DFT results

| Crystal | Space group | System | Method | Remark | Result |
|---|---|---|---|---|---|
| Fr(O2)4 | Immm | - | r2SCAN | - | net spin moment with SOC 1.00 μB per formula unit |
| Ag2GaAlTe4 | I-42m | (102)-oriented surface | r2SCAN | - | surface energy per unit area 0.27 J/m^2 |
| C24H28EuLiN8S4 | C2 | - | r²SCAN+rVV10 | - | C–H nearest-neighbor distance 1.08 Å; C–N nearest-neighbor distance 1.34 Å; C–S nearest-neighbor distance 1.72 Å; Li–N nearest-neighbor distance 2.26 Å; Eu–N nearest-neighbor distance 2.62 Å |
| MoPd6Ag | P4/mmm | - | r2SCAN | - | abs. cross section per particle volume (small sphere in water, 400–700 nm) 9.2 μm²/μm³; abs. cross section per particle volume (small sphere in water, 700–1350 nm) 2.3 μm²/μm³ |
| BaTi6O13 | P-1 | at 300 K | r2SCAN | - | cutoff frequency for 50% of the phonon heat transport in 100 nm grains 62 cm⁻¹; cutoff frequency for 90% of the phonon heat transport in 100 nm grains 267 cm⁻¹ |
| MgZnO2 | R-3m | - | PBEsol+D3(BJ) | - | cell volume per atom 9.3 A^3/atom |
| ZnSe | - | H-Li pair (H_i–Li_Zn) | r2SCAN | - | complex binding energy (Li_Zn[-] + H_i[+] → (Li_Zn–H_i)[0], positive if bound) 0.71 eV; complex binding energy (Li_Zn[-] + H_i[-] → (Li_Zn–H_i)[2-], positive if bound) -0.33 eV |
| La3Y2In3 | Immm | - | r2SCAN | - | colour parameter L* 82; a* (CIELAB colour) -2; CIELAB b* (+ yellow, − blue) 5; C*_ab 5 |
| Li3FeV(PO4)2(OH)2 | P1 | - | r²SCAN+U | - | AFM ordering temperature (T_N) 7.5 K; mean-field transition temperature T_MF 18 K; θ_CW 9.3 K; width of the magnon spectrum 6.5 meV; maximum spin-wave velocity 0.59 km/s; spin-wave velocity along the slowest direction 0.19 km/s |
| Ga2O3-MgO glass (molar ratio 55:45) | - | - | r²SCAN+rVV10 | a learned potential made the glass | harmonic specific heat at 500 K 0.663 kJ/(kg K); harmonic specific heat at 600 K 0.687 kJ/(kg K) |
| ScCu3Zn2 | P63/mmc | - | r2SCAN | metallic, and in good metals electrons carry most of the heat | ratio of bulk modulus to shear modulus 3.02; speed of sound (longitudinal) 4.80 km/s; transverse sound velocity 2.30 km/s; average elastic wave velocity v_m 2.58 km/s; θ_Debye 318 K; κ_min 0.89 W/(m·K) |
| Sr2V(PO4)3 | C2/c | - | r2SCAN | - | m_h* (∥ b) 3.9 m0; m_h* (12° from a*) 5.9 m0; m_h* (12° from c) 32 m0 |
| Co2ZnAl3 | P4/mmm | (101) surface, 10.9 Å film | TASK | - | D(E) averaged from about 0.2 eV below to about 0.2 eV above E_F 0.321 states/eV per atom; electron spin polarization in an energy window around E_F 16.25 %; maximum local spin moment 1.452 μB |
| SrCaPdCu | Amm2 | - | r2SCAN | - | energy width ΔE of the hyperbolic window 0.00 eV; average interband ε₂ between 800 and 2500 nm 20 |
| Ba2Pd6AlB | R-3m | - | r2SCAN | - | zz component of the Ba electric-field-gradient tensor in its principal axis system -2.46 ×10²¹ V/m²; electric field gradient asymmetry η at the barium nucleus 0.00; size of the Ba NMR quadrupolar coupling C_Q 14.0 MHz; highest NQR transition frequency for Ba 7.02 MHz; zz component of the Pd electric-field-gradient tensor in its principal axis system -7.94 ×10²¹ V/m²; electric field gradient asymmetry η at the palladium nucleus 0.17 |
| FrRbI2 | R-3m | - | r²SCAN+rVV10 | - | formation enthalpy -1.70 eV per atom |